{"compound": "Ac3Cl3NpO6", "space_group": "P63/m", "method": "r²SCAN", "net magnetization [Bohr magnetons per atom]": 0.00}
{"compound": "Ge3IrSr", "space_group": "Fmm2", "method": "r²SCAN", "a-axis length [Å]": 6.326, "lattice constant b [Å]": 6.338, "unit cell dimension c [Å]": 10.11, "mass density [g/cm3]": 8.158, "⟨d_NN⟩ [Å]": 2.610, "avg. NN distance (Ge) [Å]": 2.452}
{"compound": "Sr3MoO6", "space_group": "P21/c", "system": "electrons", "method": "HSE06+SOC", "peak τ-scaled power factor σS²/τ at 300 K [×10¹⁰ W/(m K² s)]": 11, "peak τ-scaled power factor σS²/τ at 600 K [×10¹⁰ W/(m K² s)]": 27, "peak τ-scaled power factor σS²/τ at 900 K [×10¹⁰ W/(m K² s)]": 34}
{"compound": "CaCu2Sb2", "space_group": "I4/mmm", "method": "r²SCAN", "absolute value of the nuclear quadrupole coupling constant of copper [MHz]": 1.30, "Cu NQR frequency ν_NQR (highest line) [MHz]": 0.652, "V_zz(Sb) [×10²¹ V/m²]": 23.3, "electric field gradient asymmetry η at the antimony nucleus": 0.00, "absolute value of the nuclear quadrupole coupling constant of antimony [MHz]": 306, "Sb NQR frequency ν_NQR (highest line) [MHz]": 91.7}
{"compound": "C9H3DyO6", "space_group": "P4322", "method": "r2SCAN+rVV10", "average QTAIM charge of Dy [e]": 2.32, "average QTAIM charge of H [e]": 0.11, "average QTAIM charge of C [e]": 0.57, "average QTAIM charge of O [e]": -1.29}
{"compound": "B2Mg2Rh5V", "space_group": "P4/mbm", "system": "(310) facet, terminated by Mg over B and, on the other side, terminated by Mg over V2Rh2B2", "method": "r²SCAN", "average surface energy [J m-2]": 2.19, "average tensile surface stress (τ_11 + τ_22)/2 [N/m]": 0.6}
{"compound": "Au2La3Ni7", "space_group": "R-3m", "method": "r²SCAN", "hyperbolic spectral bandwidth Δ(ħω) [eV]": 0.00, "average interband contribution to Im(ε) in the 800–2500 nm range": 46}
{"compound": "Ag3O12SrTi4", "space_group": "Im-3", "method": "r²SCAN", "mean atomic volume [Å^3/atom]": 11.0}